{"formula": "cubic InGa₃N₄", "sg": "No. 215", "case": "hole transport", "xc": "r2SCAN + spin-orbit coupling", "highest power factor over relaxation time (300 K) [×10¹⁰ W/(m K² s)]": 25, "highest power factor over relaxation time (600 K) [×10¹⁰ W/(m K² s)]": 65, "highest power factor over relaxation time (900 K) [×10¹⁰ W/(m K² s)]": 100}
{"formula": "tetragonal AgAlSe₂", "sg": "No. 84", "case": "hole transport", "xc": "HSE06 + spin-orbit coupling", "highest power factor over relaxation time (300 K) [×10¹⁰ W/(m K² s)]": 7.6, "highest power factor over relaxation time (600 K) [×10¹⁰ W/(m K² s)]": 18, "highest power factor over relaxation time (900 K) [×10¹⁰ W/(m K² s)]": 26}
{"formula": "PrP5", "sg": "P21/m", "case": "electrons", "xc": "HSE06", "highest power factor over relaxation time (300 K) [×10¹⁰ W/(m K² s)]": 3.3, "highest power factor over relaxation time (600 K) [×10¹⁰ W/(m K² s)]": 9.8, "highest power factor over relaxation time (900 K) [×10¹⁰ W/(m K² s)]": 19}
{"formula": "Ti3GeO8", "sg": "C222", "case": "electrons", "xc": "r2SCAN + spin-orbit coupling", "highest power factor over relaxation time (300 K) [×10¹⁰ W/(m K² s)]": 10, "highest power factor over relaxation time (600 K) [×10¹⁰ W/(m K² s)]": 21, "highest power factor over relaxation time (900 K) [×10¹⁰ W/(m K² s)]": 30}
{"formula": "monoclinic Ag₂Ga₂Te₃S", "sg": "No. 5", "case": "CB electrons", "xc": "HSE06 + spin-orbit coupling", "highest power factor over relaxation time (with a coefficient of at least 100 microvolt per K, 600 K) [×10¹⁰ W/(m K² s)]": 3.7, "highest power factor over relaxation time (with a coefficient of at least 100 microvolt per K, 900 K) [×10¹⁰ W/(m K² s)]": 7.9}
{"formula": "orthorhombic Zn₂SnO₄", "sg": "No. 65", "case": "CB electrons", "xc": "HSE06 + spin-orbit coupling", "highest power factor over relaxation time (300 K) [×10¹⁰ W/(m K² s)]": 2.0, "highest power factor over relaxation time (600 K) [×10¹⁰ W/(m K² s)]": 5.6, "highest power factor over relaxation time (900 K) [×10¹⁰ W/(m K² s)]": 10}
{"formula": "rhombohedral BiScO₃", "sg": "No. 161", "case": "CB electrons", "xc": "HSE06 + spin-orbit coupling", "highest power factor over relaxation time (300 K) [×10¹⁰ W/(m K² s)]": 9.7, "highest power factor over relaxation time (600 K) [×10¹⁰ W/(m K² s)]": 24, "highest power factor over relaxation time (900 K) [×10¹⁰ W/(m K² s)]": 35}
{"formula": "tetragonal HoPO₄", "sg": "No. 141", "case": "hole transport", "xc": "r2SCAN + spin-orbit coupling", "highest power factor over relaxation time (300 K) [×10¹⁰ W/(m K² s)]": 15, "highest power factor over relaxation time (600 K) [×10¹⁰ W/(m K² s)]": 45, "highest power factor over relaxation time (900 K) [×10¹⁰ W/(m K² s)]": 62}